DFT results

r2SCAN+U predicts that Cs2LiFe3F12 (space group R-3m) has a mean spins with what they induce (Fe) of 5 μB. r²SCAN gives Ba3Rh2O7 (space group I4/mmm, no. 139) a mean spins with what they induce (Rh) of 1.06 μB. r2SCAN+U gives Cu2CoSiO5 (space group C2/m) a mean spins with what they induce (Co) of 3 μB. r²SCAN predicts that Sc2CrCo3 (space group P63/mmc, no. 194) has a mean spins with what they induce (Cr) of 2.82 μB and a mean spins with what they induce (Co) of 1.12 μB. r²SCAN gives ScZrCr4 (space group I-4m2, no. 119) (remark: The state that began with all its spins parallel has lost its moments, and lies 178 meV per spin above this order in r2SCAN, which is far less than parallel spins do in the model. So its spins don't follow the model, and none of these values can be relied on) a mean spins with what they induce (Cr) of 2.69 μB. r2SCAN+rVV10 predicts that Tc(HF2)F4 (space group P-1) has a mean spins with what they induce (Tc) of 2 μB. r2SCAN+U predicts that NiGeF6 (space group R-3, no. 148) has a mean spins with what they induce (Ni) of 2 μB. r²SCAN gives Na2MnTe2 (space group Ibam, no. 72) a mean spins with what they induce (Mn) of 4.8 μB. r2SCAN+U predicts that PbVWO6 (space group C2, no. 5) has a mean spins with what they induce (V) of 1 μB. r²SCAN gives GdAgSeS (space group P21, no. 4) a mean spins with what they induce (Gd) of 7 μB. r²SCAN gives Y2CoGaC (space group P4/mmm, no. 123) a mean spins with what they induce (Co) of 1.49 μB. r2SCAN+U predicts that RbSrMnO4 (space group P212121, no. 19) has a mean spins with what they induce (Mn) of 2 μB. r2SCAN+U gives KCrF4 (space group Cmcm, no. 63) a mean spins with what they induce (Cr) of 3 μB. r²SCAN predicts that InTi2F8 (space group Immm, no. 71) has a mean spins with what they induce (Ti) of 0.50 μB. r2SCAN+U predicts that CoRh2GeO6 (space group R3) has a mean spins with what they induce (Co) of 3 μB.